{"compound": "trigonal Mg2CaAsP", "space_group": "P3m1", "method": "r²SCAN", "Ca c-axis RMS displacement at 298 K [Å]": 0.094, "rms displacement of Ca perpendicular to c at 298 K [Å]": 0.097, "Mg c-axis RMS displacement at 298 K [Å]": 0.094, "rms displacement of Mg perpendicular to c at 298 K [Å]": 0.093, "As c-axis RMS displacement at 298 K [Å]": 0.085, "rms displacement of As perpendicular to c at 298 K [Å]": 0.082}
{"compound": "monoclinic Sr2GeO4", "space_group": "P2_1/c", "method": "r²SCAN", "rms vibrational amplitude of O in the a direction at 298 K [Å]": 0.104, "root mean square displacement (RMSD) of O along the crystallographic b axis at 298 K [Å]": 0.099, "O c-axis RMS displacement at 298 K [Å]": 0.108}